PBEsol, quasi-harmonic to first order, at constant pressure, with the electrons' part, if any predicts that SrOs4Sb12 (space group Im-3) has an isobaric heat capacity Cp at 300 K (PBEsol) of 422 J/(mol K).
PET-OMAD-S (machine-learned potential) predicts that cubic Ta₃HfC₄ (space group Pm3̄m, cubic) has an average linear thermal expansion coefficient at 300 K of 5.552 ppm/°C, a mean Gruneisen parameter ⟨γ⟩ (300 K) of 1.766, an isobaric heat capacity Cp at T = 300 K of 148.80 J/(mol K) and an entropy at 298.15 K of 171.04 J/(mol K).
a learned potential, harmonic, on a structure that the potential relaxed and DFT didn't predicts that hexagonal Sc₃BSe₆ (space group P6₃/m, hexagonal) (element: B) has an edge ratio ν_high/ν_low of the lowest-lying vibrational band gap predicted by an ML potential (1 for a gapless spectrum) of 1.18, a zero-point energy from a machine-learned potential of 38.4 meV per atom, a S_vib (298 K, MLIP) of 329 J/(mol K), a B phonon band center (MLIP) of 571 cm⁻¹ and an rms displacement of B along one axis at 298 K from a machine-learned potential of 0.093 Å.
Measurements on ScN (Fm-3m) find a heat capacity of 37 J/(mol K). PBEsol, quasi-harmonic to first order, at constant pressure, with the electrons' part, if any predicts that rock-salt scandium nitride (ScN) (space group Fm3̄m, cubic) has an isobaric heat capacity Cp at 300 K (PBEsol) of 38.4 J/(mol K).